pyrochlore La2Sn2O7 (100) on top of rock-salt CdO (100)
functional: r2SCAN+rVV10
ideal work of separation: 1.18 J m-2
minimum distance across the interface d_min: 2.10 Å
interface dipole: -0.118 eV

Al2Ag2TeSe3 (space group No. 5)
functional: r2SCAN+rVV10 and r2SCAN
piezoelectric stress coefficient e33 maximized over crystal orientation: 0.27 C m⁻²
effective d33 along the optimum direction: 6.0 pC/N
maximum shear piezoelectric coefficient d: 13.9 pC/N
magnitude of the piezoelectric charge constant under hydrostatic pressure: 1.0 pC/N
largest longitudinal piezoelectric voltage constant: 76.7 mV m/N
highest electromechanical coupling constant K² (thickness mode): 1.0 %

Ba5Si8O21 (space group No. 15), O vacancy (V_O), Wyckoff position 8f (0.2, 0.39, 0.65)
functional: HSE06
remark: further charges may be stable; The perfect crystal gains by a distortion that a defect or a carrier set off in another calculation, so it is probably unstable at 0 K, and these numbers are for the undistorted form
charge-state transition level (+2/0) referenced to the VBM: 1.95 eV
charge-state transition level (+2/0) under the CBM: 4.37 eV

SrAu2Si2 (space group I4/mmm)
functional: PBEsol + SOC
superconducting gap parameter Δ: 0.062 meV
London penetration depth λL: 44 nm
coherence length ξ: 2000 nm
γ (with electron-phonon mass enhancement): 5.3 mJ/(K² mol of formula units)
N(EF) for both spins: 0.31 per eV per atom
Drude plasma energy: 5.4 eV

Pd8VTi2 (space group No. 12)
functional: r²SCAN
3d-projected electron count per Ti site in the occupied bands: 2.7
mean energy of the filled titanium 3d states measured from the Fermi level: -2.58 eV
3d-projected electron count per V site in the occupied bands: 3.7
mean energy of the filled vanadium 3d states measured from the Fermi level: -1.62 eV
4d-projected electron count per Pd site in the occupied bands: 9.3
mean energy of the filled palladium 4d states measured from the Fermi level: -3.29 eV

PtV2N (space group No. 166)
functional: r2SCAN + SOC
orbital contribution to the V magnetic moment with spins oriented along the c axis: -0.004 μ_B
vanadium orbital moment m_orb for S ∥ a: 0.008 μ_B
platinum orbital moment m_orb for S ∥ a: -0.001 μ_B

Pt12Cr3V (space group No. 123)
functional: r²SCAN
net magnetic moment μ: 0.64 μ_B/atom

amorphous Hf58La23Ta19 oxide
functional: r2SCAN+rVV10
remark: a learned potential made the glass; this method failed its lab check; its conductivities tend to be low
thermal conductivity at room temperature from Allen-Feldman theory: 0.769 W/mK
thermal diffusivity (300 K): 0.321 mm²/s

Tl2POF5 (space group No. 107)
functional: r2SCAN+rVV10
energy above hull (E_hull): 77 meV/atom
E_coh: 4.06 eV per atom
crystallographic density Dx: 6.31 g cm⁻³
formation energy E_f calculated with spin–orbit coupling (SOC): -2.293 eV per atom

NiFeTe (space group P-3m1)
functional: r2SCAN+rVV10
net magnetic moment μ: 1.10 μ_B/atom

KSrNbSe4 (space group P21/m)
functional: r2SCAN+rVV10
formation energy: -1.46 eV per atom

In9Ru4Y11 (space group No. 65)
functional: r²SCAN
nearest-neighbour Ru–In distance: 2.78 Å
nearest-neighbour Y–Ru distance: 2.89 Å
nearest-neighbour Y–In distance: 3.14 Å

trigonal Ta2C (0001) on top of 6H SiC (0001)B
functional: r2SCAN+rVV10
minimum distance across the interface d_min: 2.35 Å
interface dipole: -0.08 eV

InB4PSb4 (space group No. 82)
functional: r2SCAN+rVV10
formation energy: 0.28 eV per atom

Ag8Nb (space group No. 139)
functional: r²SCAN
incompressibility: 110 GPa

YCl3·6H2O (space group No. 13)
functional: r2SCAN+rVV10
3p-projected electron count per Cl site in the occupied bands: 5.6
occupied Cl 3p band center relative to the valence band maximum: -0.55 eV